Computed values

C$_{6}$H$_{4}$Br$_{2}$O$_{2}$S (space group Pc) was studied in r²SCAN+D3(BJ), where its volume of the conventional unit cell equals 405.2 Å³, its number of formula units Z equals 2 and its volume per atom equals 13.51 Å³.
Within r²SCAN+U, LaLuO$_{6}$V$_{2}$ (space group Pmn2$_{1}$) is found to have a volume of the conventional unit cell of 231.8 Å³, a number of formula units Z of 2 and a volume per atom of 11.59 Å³.
S$_{3}$SeSn$_{2}$Zn$_{2}$ (space group Cm) was studied in N12, where its volume of the conventional unit cell (16 atoms) equals 386.0 Å³.
Within r²SCANh, α-Na2B4O7 (space group P-1) is found to have a volume of the conventional unit cell of 580.3 Å³, a number of formula units Z of 4 and a volume per atom of 11.16 Å³.
CSi$_{3}$ (space group Pm) was studied in SevenNet-l3i5 (machine-learned potential), where its volume of the conventional unit cell (Z = 3) equals 183.2 Å³.
Within GGA-PBEsol, CdCuS$_{2}$ (space group C2/m) is found to have a volume of the conventional unit cell (Z = 2) of 148.1 Å³.
Within r²SCAN+rVV10, Cl$_{7}$FeSe (space group P1) is found to have a volume of the conventional unit cell (18 atoms) of 475.6 Å³.
Within r²SCAN, PdSe$_{3}$Si (space group C2/m) is found to have a volume of the conventional unit cell of 626.4 Å³ and a number of atoms in the cell of 20.
MgO$_{6}$TaV (space group Cm) was studied in PET-OMat-S (machine-learned potential), where its volume of the conventional unit cell (Z = 2) equals 218.6 Å³.
Within PW91, Be4AgZn (space group F-43m) is found to have a volume of the conventional unit cell of 251.8 Å³ and a number of atoms in the cell of 24.
Within B3LYP, Heusler Pd$_{2}$SnTi (space group Fm-3m) is found to have a volume of the conventional unit cell of 274.7 Å³ and a number of atoms in the cell of 16.
Cd$_{5}$S$_{4}$Se (space group Imm2) was studied in GGA-PBEsol, where its volume of the conventional unit cell equals 504.8 Å³ and its number of formula units Z equals 2.